Simulation summary

r²SCAN gives Sn₄InMg₄ (No. 87) a volume of the unit cell (18 atoms) of 435.2 Å³ and a volume per atom of 24.18 Å³.
r2SCAN+rVV10 predicts that Y₂SrSe₃ (No. 71) has a volume of the unit cell (Z = 2) of 304.7 Å³.
HSE06 predicts that MnP-type NiSi has a volume of the unit cell (Z = 4) of 94.42 Å³.
rev-vdW-DF2 predicts that W₄SeTe₇ (No. 6) has a volume of the unit cell of 298.7 Å³, a number of formula units Z of 1 and a volume per atom of 24.89 Å³.
PBE+U gives Ni2O(SO4) (I41/amd) a volume of the unit cell (Z = 4) of 366.4 Å³.
HSEsol gives Ti₂Al₂GeO₉ (No. 15) a volume of the unit cell (56 atoms) of 521.9 Å³.
PBEsol predicts that AlIrNbLi (No. 93) has a volume of the unit cell (Z = 4) of 234.3 Å³.
r²SCAN predicts that GaInSb₂ (No. 160) has a volume of the unit cell (hexagonal axes, 24 atoms) of 768.8 Å³ and a volume per atom of 32.03 Å³.